[r2SCAN+rVV10] Sc2TaS5 (space group P-1): crystal density = 4.26 g/cm3, E_compound − E_competing phases = 34 meV atom⁻¹, cohesive energy (E_coh) = 5.82 eV atom⁻¹
[DFT-r2SCAN] Cs2KRuH6 (space group Fm-3m): crystal density = 3.861 g/cm3, average nearest-neighbor distance = 2.123 Å, lattice constant a = 8.916 Å, average distance from the Ru site to its 6 nearest neighbors = 1.732 Å